DFT results

Compound, Symmetry, Method, Result
K4PbF6, "R-3c, rhombohedral", DFT (r2SCAN), shear modulus 7.7 GPa; Young's modulus of elasticity 20.9 GPa; transverse contraction ratio 0.37; D_calc 3.74 g/cc; modulus of hydrostatic compression 25.3 GPa; universal anisotropy 5.5
MnNi9Sn2, "P4/mmm, tetragonal", DFT (r2SCAN), shear modulus 85.9 GPa; Young's modulus of elasticity 223 GPa; transverse contraction ratio 0.30; D_calc 9.36 g/cc; modulus of hydrostatic compression 183 GPa; universal anisotropy 0.67
UCrB4, "Pbam, orthorhombic", DFT (r2SCAN), shear modulus 213 GPa; Young's modulus of elasticity 484 GPa; transverse contraction ratio 0.14; D_calc 9.40 g/cc; modulus of hydrostatic compression 223 GPa; universal anisotropy 0.26
Ca3PtAl3Si2, "P-62m, hexagonal", DFT (r2SCAN), shear modulus 58.1 GPa; Young's modulus of elasticity 140 GPa; transverse contraction ratio 0.21; D_calc 4.19 g/cc; modulus of hydrostatic compression 78.8 GPa; universal anisotropy 0.26
BaLaO2, "R-3m, rhombohedral", DFT (r2SCAN), shear modulus 52 GPa; Young's modulus of elasticity 131 GPa
Cd2GaAsS2, "Pmn21, orthorhombic", r²SCAN+rVV10, shear modulus 24 GPa; Young's modulus of elasticity 64 GPa
Mg7(HPO4)4(PO4)2, "P-1, triclinic", DFT (r2SCAN), shear modulus 60.7 GPa; Young's modulus of elasticity 153 GPa; transverse contraction ratio 0.26; D_calc 2.97 g/cc; modulus of hydrostatic compression 105 GPa; universal anisotropy 0.22
perovskite SmTiO3, -, r²SCAN+U, shear modulus 73.2 GPa; Young's modulus of elasticity 194 GPa; transverse contraction ratio 0.33; D_calc 6.79 g/cc; modulus of hydrostatic compression 187 GPa; universal anisotropy 0.23
Mg4B6O12S, I-43m, DFT (r2SCAN), shear modulus 78.9 GPa; Young's modulus of elasticity 206 GPa; transverse contraction ratio 0.30; D_calc 2.83 g/cc; modulus of hydrostatic compression 176 GPa; universal anisotropy 0.07
ilmenite ZnSnO3, -, DFT (r2SCAN), shear modulus 47.9 GPa; Young's modulus of elasticity 131 GPa
Ca3Co4Ga4, "I-43m, cubic", DFT (r2SCAN), shear modulus 40.5 GPa; Young's modulus of elasticity 103 GPa; transverse contraction ratio 0.27; D_calc 5.25 g/cc; modulus of hydrostatic compression 74.8 GPa; universal anisotropy 0.01
Mg3Zr5, "Pmm2, orthorhombic", DFT (r2SCAN), shear modulus 28.2 GPa; Young's modulus of elasticity 74.3 GPa; transverse contraction ratio 0.32; D_calc 4.78 g/cc; modulus of hydrostatic compression 67.9 GPa; universal anisotropy 4.8
La6Bi2ON, Fm-3m, r²SCAN+rVV10, shear modulus 38.3 GPa; Young's modulus of elasticity 98.6 GPa; transverse contraction ratio 0.29; D_calc 8.17 g/cc; modulus of hydrostatic compression 77.2 GPa; universal anisotropy 0.13
Sr3Mg3Zn8, "Immm, orthorhombic", DFT (r2SCAN), shear modulus 25.1 GPa; Young's modulus of elasticity 63.5 GPa; transverse contraction ratio 0.27; D_calc 4.66 g/cc; modulus of hydrostatic compression 45.0 GPa; universal anisotropy 0.79
La2Pd3AuZn4, "P-4m2, tetragonal", DFT (r2SCAN), shear modulus 11.8 GPa; Young's modulus of elasticity 34.1 GPa; transverse contraction ratio 0.44; D_calc 8.90 g/cc; modulus of hydrostatic compression 93.0 GPa; universal anisotropy 2.6
LaBN2, "R-3c, rhombohedral", DFT (r2SCAN), shear modulus 55.3 GPa; Young's modulus of elasticity 147 GPa; transverse contraction ratio 0.33; D_calc 5.66 g/cc; modulus of hydrostatic compression 131 GPa; universal anisotropy 0.78
CaLaAgAu, "F-43m, cubic", DFT (r2SCAN), shear modulus 21.3 GPa; Young's modulus of elasticity 57.0 GPa; transverse contraction ratio 0.34; D_calc 7.83 g/cc; modulus of hydrostatic compression 59.0 GPa; universal anisotropy 0.03
Th2GeTe, R-3m, r²SCAN+rVV10, shear modulus 39 GPa; Young's modulus of elasticity 101 GPa
olivine-type Ca2GeS4, -, r²SCAN+rVV10, shear modulus 20 GPa; Young's modulus of elasticity 51 GPa
CoFeS4, "P21/c, monoclinic", DFT (r2SCAN), shear modulus 98.0 GPa; Young's modulus of elasticity 235 GPa; transverse contraction ratio 0.20; D_calc 4.94 g/cc; modulus of hydrostatic compression 130 GPa; universal anisotropy 0.20
Fe6Al2B, P-62m, DFT (r2SCAN), shear modulus 73 GPa; Young's modulus of elasticity 190 GPa
CaMg2In5, "I4/mmm, tetragonal", DFT (r2SCAN), shear modulus 21.4 GPa; Young's modulus of elasticity 55.4 GPa; transverse contraction ratio 0.29; D_calc 5.65 g/cc; modulus of hydrostatic compression 44.2 GPa; universal anisotropy 0.14
LaOs4B4, "P42/n, tetragonal", DFT (r2SCAN), shear modulus 120 GPa; Young's modulus of elasticity 313 GPa; transverse contraction ratio 0.30; D_calc 13.5 g/cc; modulus of hydrostatic compression 265 GPa; universal anisotropy 0.25
KLi4Ba3H11, "P212121, orthorhombic", DFT (r2SCAN), shear modulus 30 GPa; Young's modulus of elasticity 69 GPa